| compound | symmetry | theory | result |
|---|---|---|---|
| KSb5S8 | No. 7 | revPBE+D3 | volume of the conventional unit cell (Z = 4) 1343 Å³ |
| MoF5 | C2/m | r²SCAN | volume of the conventional unit cell (Z = 8) 699.4 Å³ |